{"formula": "Nb5O6", "sg": "#123", "xc": "r2SCAN", "total spin moment [μB/formula unit]": 0.00}
{"formula": "La2Ni3IrSn4", "sg": "#115", "xc": "r2SCAN", "total spin moment [μB/formula unit]": 0.78}
{"formula": "CoBe7Al4", "sg": "#166", "xc": "r2SCAN", "total spin moment [μB/formula unit]": 0.00}
{"formula": "TlMn2OsO8", "sg": "#65", "xc": "r²SCAN+U", "total spin moment [μB/formula unit]": 0.00}
{"formula": "MnPdNi2", "sg": "#160", "xc": "r2SCAN", "remark": "not the ground state", "total spin moment [μB/formula unit]": 5.43}
{"formula": "Ac3Mg3Ni2Ag", "sg": "P-62m", "xc": "r2SCAN", "total spin moment [μB/formula unit]": 0.00}
{"formula": "RuCo3Ni2", "sg": "Pmmm", "xc": "PBEsol", "remark": "another spin order may be lower", "total spin moment [μB/formula unit]": 6.06}
{"formula": "B2SO6", "sg": "#14", "xc": "r2SCAN", "total spin moment [μB/formula unit]": 0.00}